Calculated properties

r²SCAN+rVV10 gives monolayer BiOI on Os(0001) a unrelaxed work of separation of 0.642 J/m², a spacing of 2.693 Å, a work function of the contact of 5.430 eV and a change of vacuum level on adding the sheet of -1.167 eV.